First-principles data

Within r2SCAN meta-GGA, Fe4Rh3Pd in Im-3m is found to have a magnetic moment of 2.06 μB/atom.
AlTiTaO6 in P2 was studied in r2SCAN meta-GGA, where its density equals 6.39 g/cm³ and its cohesive energy equals 6.91 eV/atom.
CsPF6 in P63/mmc was studied in HSE06 hybrid DFT, where its calculated band gap equals 9.86 eV.
Within r2SCAN+rVV10, harmonic, Sn2ClF7 in P4mm is found to have a lowest optical phonon at Γ (negative if imaginary) by r2SCAN of 50 cm⁻¹, a highest phonon at Γ without the LO shift by r2SCAN of 715 cm⁻¹, a lowest phonon among the waves that double the cell (negative if imaginary) by r2SCAN of 21 cm⁻¹, a most imaginary phonon (negative, or 0 if there is none) by r2SCAN of 0 cm⁻¹, a top of the phonon spectrum by r2SCAN of 734 cm⁻¹ and a mean phonon frequency by r2SCAN of 268 cm⁻¹.
ScSe in Fm-3m (on the lattice of ScS) was studied in MACE-MPA-0 (machine-learned potential), where its shear modulus (Hill average) equals 68.34 GPa, its Young's modulus (Hill average) equals 179.9 GPa, its elastic constant C11 equals 390.1 GPa, its elastic constant C12 equals 49.32 GPa, its elastic constant C44 equals 33.01 GPa and its Poisson's ratio (Hill average) equals 0.316.
Mn2NiBe3 in P63/mmc (transition: Néel) was studied in PBE force theorem, where its Curie-Weiss temperature by the force theorem equals -554 K, its magnon bandwidth by the force theorem equals 211 meV and its magnon speed by the force theorem equals 50.3 km/s.
tetragonal TlInSe2 in I4/mcm (temperature: 600, doping: 19) was studied in scattering in proportion to the density of states in r2SCAN with spin-orbit coupling, where its Seebeck coefficient with 10¹⁹ electrons per cm³ at 600 K, with scattering in proportion to the density of states equals -245 μV/K and its Seebeck coefficient with 10¹⁹ holes per cm³ at 600 K, with scattering in proportion to the density of states equals 265 μV/K.
B2 MgAg was studied in optB88-vdW, where its elastic Debye temperature equals 274.4 K.
AgCuO2 in P63/mmc (no spin) was studied in r2SCAN meta-GGA, where its density equals 7.19 g/cm³, its cohesive energy equals 3.53 eV/atom and its states at Fermi level equals 0.819 per eV per atom.
Within DFT (PBE), the (110) surface of L10 AuCu in P4/mmm (6.1 Å film) is found to have a work function of 4.95 eV.
Within WC, TaNbN in P4/nmm is found to have a volume of 12.9 Å³/atom.
KFeTe2 in C2/c was studied in r2SCAN meta-GGA, where its volume equals 34.2 Å³/atom.